## monoclinic HfZn2Al5 (C2/m, #12)
r2SCAN results
remark: elastically unstable
11 component of the elastic stiffness tensor in Voigt notation: 144 GPa
12 component of the elastic stiffness tensor in Voigt notation: 42.0 GPa
13 component of the elastic stiffness tensor in Voigt notation: 57.3 GPa
22 component of the elastic stiffness tensor in Voigt notation: 211 GPa
23 component of the elastic stiffness tensor in Voigt notation: 42.5 GPa
33 component of the elastic stiffness tensor in Voigt notation: 153 GPa

## orthorhombic Y5In2Ga (Pbam, #55)
r2SCAN results
electric field gradient (EFG) Vzz at indium nuclei: 12.0 ×10²¹ V/m²
asymmetry parameter of the electric field gradient at In: 0.16
In quadrupolar coupling constant CQ (absolute value): 223 MHz
highest pure quadrupole resonance frequency of indium: 37.1 MHz
electric field gradient (EFG) Vzz at gallium nuclei: 5.28 ×10²¹ V/m²
asymmetry parameter of the electric field gradient at Ga: 0.52

## hexagonal K3LaGe2O7 (P6_3/mmc, #194)
r2SCAN shifted to the HSE06 gap results
direct absorption onset at α = 1 μm⁻¹: 5.61 eV
calculated onset energy in excess of the band gap Eg: 0.79 eV
direct absorption onset at α = 10 μm⁻¹: 6.30 eV
linear absorption coefficient (direct transitions, 589 nm): 0.00 per μm
η_max of an ideal 0.5 μm thick solar cell (direct transitions only): 0.0 %

## amorphous Si0.7Ga0.3O1.13N0.48 on top of 4H-SiC
r2SCAN results
remark: a learned potential made the glass
density of the dielectric: 2.935 g/cc
electronic dielectric constant of the gate insulator: 2.753

## rhombohedral Cs2Rb2ZnP2 (R-3m, #166)
r2SCAN+rVV10 results
electric field gradient (EFG) Vzz at phosphorus nuclei: 1.64 ×10²¹ V/m²
asymmetry parameter of the electric field gradient at P: 0.00

## Be4SeTe3 (P-4m2)
GFN1-xTB (tight binding) results
wavenumber of the lowest-lying optical phonon at the Brillouin zone centre (negative if imaginary): 94.33 cm-1

## orthorhombic Ca6ZnGa5 (Cmmm, #65)
r2SCAN results
44 component of the elastic stiffness tensor in Voigt notation: 44.8 GPa
55 component of the elastic stiffness tensor in Voigt notation: 44.9 GPa
66 component of the elastic stiffness tensor in Voigt notation: 14.7 GPa

## orthorhombic NiCoMnO5(OH) (Pmn2_1, #31)
r2SCAN results
maximum local magnetic moment: 2.35 μB
magnetisation μ0M: 0.00 T
energetic preference for ferromagnetism over the lowest-lying alternative ordering: -27 meV per magnetic atom

## a-SiO2–ZrO2–ZnO–TeO2 (22 mol% SiO2, 18 mol% ZrO2, 6 mol% ZnO, 54 mol% TeO2)
r2SCAN+rVV10 results
remark: a learned potential made the glass; this method failed its lab check; its conductivities tend to be low
Allen–Feldman κ at 100 K: 0.303 W m⁻¹ K⁻¹
Allen–Feldman κ at 150 K: 0.393 W m⁻¹ K⁻¹
Allen–Feldman κ at 200 K: 0.454 W m⁻¹ K⁻¹
Allen–Feldman κ at 250 K: 0.497 W m⁻¹ K⁻¹
Allen–Feldman κ at 400 K: 0.568 W m⁻¹ K⁻¹
Allen–Feldman κ at 500 K: 0.591 W m⁻¹ K⁻¹

## Sn2OBr2 (C2/m)
r2SCAN results
effective mass of electrons: 0.53 m_e

## tetragonal Sc3Au2Ga (P4/mmm, #123)
r2SCAN results
formation energy from the elements: -0.8 eV per atom

## rhombohedral CaMgIn2Cl6 (R-3, #148)
r2SCAN+rVV10 results
electric field gradient (EFG) Vzz at calcium nuclei: 0.95 ×10²¹ V/m²
asymmetry parameter of the electric field gradient at Ca: 0.00
Ca quadrupolar coupling constant CQ (absolute value): 0.941 MHz
highest pure quadrupole resonance frequency of calcium: 0.202 MHz
electric field gradient (EFG) Vzz at magnesium nuclei: 0.048 ×10²¹ V/m²
asymmetry parameter of the electric field gradient at Mg: 0.00